First-principles data

When TlMgInCl6 (space group P312) is calculated with B3PW91, the V/N is 30 Å3/atom.

We ran r2SCAN+rVV10 shifted to the HSE06 gap on Tl₄USe₅ (thallium uranium selenide) (space group I4/m, No. 87) and found that its refractive index in the long-wavelength limit is 3.21, its high-frequency dielectric constant ε_∞ is 10.3, its refractive index at a wavelength of 589 nm is 3.82, its long-wavelength birefringence is 0.002, its double refraction for 589 nm light is 0.114 and its energy at which direct absorption first reaches 1 per micrometre is 1.60 eV.

We ran r2SCAN+rVV10 on AuTeSe (space group P3m1) and found that its Re(ε) at 633 nm is -27 and its Im(ε) at 633 nm is 11.

We ran r²SCAN on HfNiSi₂ (hafnium nickel silicide) (space group Immm, No. 71) and found that its reflectance at 450 nm is 45 %, its reflectance at 550 nm is 52 %, its reflectance at 633 nm is 48 % and its reflectance at 650 nm is 48 %.

We ran r2SCAN+rVV10 on KIBr4 (space group I4/mcm) and found that its potassium 3p occupation number per atom is 6.0, its K 3p-band center vs. VBM (occupied states) is -11.82 eV, its iodine 5p occupation number per atom is 4.1, its bromine 4p occupation number per atom is 5.4 and its Br 4p-band center vs. VBM (occupied states) is -1.17 eV.

We ran DFT-LDA on SiBr₄ (space group I4̄2m, No. 121) (at 2 GPa) and found that its lowest zone-centre optic mode frequency (negative when imaginary) is 62.25 1/cm.

When intermetallic MgAg₁₂Al₃ (space group P4/mmm, No. 123) is calculated with r²SCAN, the average QTAIM atomic volume of Mg is 6.2 Å3, the average QTAIM atomic volume of Ag is 19.0 Å3 and the average QTAIM atomic volume of Al is 12.1 Å3.

When intermetallic Ti₈Ta (space group I4/mmm, No. 139) is calculated with r²SCAN, the product of resistivity and electron mean free path along the least favourable axis is 7.38 ×10⁻¹⁶ Ω m².

We ran HSE on TaNbSiC₃ (space group P3m1, No. 156) and found that its formation enthalpy is 0.0 eV per atom.

We ran r²SCAN on CaCoRuAs2 (space group I-4m2) and found that its absorption cross section per unit volume of a small sphere in water from 400 to 700 nm is 21 μm²/μm³ and its absorption cross section per unit volume of a small sphere in water from 700 to 1350 nm is 6.4 μm²/μm³.

When In0.75Ga0.25As/In0.25Al0.75As0.5625Sb0.4375 on In0.25Al0.75As(001) is calculated with HSE06 + SOC, the CBO (second layer relative to the first layer) is 0.917 eV, the VBO (first layer relative to the second layer) is -0.143 eV, the calculated bandgap of the first layer is 0.468 eV and the calculated bandgap of the second layer is 1.24 eV.

We ran r²SCAN on Ca₂Ru₅B₄ (calcium ruthenium boride) (space group Fmmm, No. 69) and found that its elastic constant C11 is 266 GPa, its elastic constant C12 is 132 GPa, its elastic constant C13 is 90.4 GPa, its elastic constant C22 is 227 GPa, its elastic constant C23 is 133 GPa and its elastic constant C33 is 319 GPa.

When SrGeSe2 (space group Pmc21) (start: r²SCAN) is calculated with GW (G₀W₀@r2SCAN), the calculated bandgap is 1.3 eV.

We ran r2SCAN+rVV10 on Cs₂HfAt₆ (space group Fm3̄m, No. 225) and found that its formation enthalpy is -1.2 eV per atom.

We ran HSE on the (101) Lu₂Ge₂O₇ surface (space group P4₁2₁2, No. 92) (outermost layer O, subsurface O, from the bulk band edges) and found that its E_vac − E_CBM is 3.0 eV.

We ran r²SCAN on intermetallic U₂NiZnSn₂ (space group P6̄m2, No. 187) and found that its density of states N(E) averaged over approximately E_F ± 0.2 eV is 0.818 states/eV per atom, its spin polarisation in the vicinity of the Fermi level is 38.30 % and its maximum atom-resolved spin moment is 2.838 μ_B.

When Ca₂Pd₄GaSi₃ (calcium palladium gallium silicide) (space group P4̄m2, No. 115) is calculated with r²SCAN, the unscreened plasma energy of the conduction electrons is 5.23 eV, the minimum unscreened ħω_p over polarizations is 4.43 eV, the lowest bulk plasmon energy is 14.63 eV, the plasmonic figure of merit −ε′/ε″ at 633 nm is 0.78, the solar absorptance of an opaque sample is 29 % and the light transmittance τ_v of a 10 nm layer is 36 %.

We ran r2SCAN and HSE06 on CuAuF₆ (copper gold fluoride) (space group R3̄, No. 148) and found that its frequency of the most intense IR-active phonon is 517 1/cm, its intensity of the strongest infrared line is 1948 km/mol, its sum of infrared (IR) band intensities is 5122 km/mol and its max. polar LO freq. is 589 1/cm.

When intermetallic TiCo₂Sn₂ (space group Pmmn, No. 59) is calculated with r²SCAN, the plasma frequency is 3.00 eV, the rms electron group velocity at E_F is 4.36 ×10⁵ m/s, the ρλ is 26.0 ×10⁻¹⁶ Ω m², the lowest free-carrier plasma energy is 1.18 eV, the maximum plasma energy ħω_p is 3.87 eV and the electrical resistivity times electron mean free path (ρ·λ) for transport along the best axis is 16.0 ×10⁻¹⁶ Ω m².

We ran BEEF-vdW on CrRu2ZnCd (space group Pmmn) (remark: doubtful: it includes the strain energy of another functional's geometry) and found that its formation enthalpy is 0.1 eV per atom.

When intermetallic HoPdGa (space group Pnma, No. 62) is calculated with r²SCAN, the hyperbolic bandwidth is 0.00 eV and the mean imaginary dielectric constant ε₂ due to interband transitions at wavelengths of 800 to 2500 nm is 42.

We ran r²SCAN on wurtzite CdS and found that its explicit (electron-phonon) part of the temperature derivative of the energy gap at room temperature is -0.49 meV/K, its electron-phonon zero-point renormalization of the band gap (fixed lattice) is -87 meV and its electron-phonon renormalization of the band gap at room temperature (fixed lattice) is -197 meV.

We ran r²SCAN on WGeAs (space group C2/m, No. 12) and found that its compression modulus is 164 GPa.

When La3BiO6 (space group P21/c) is calculated with r²SCAN, the V/N is 21 Å3/atom.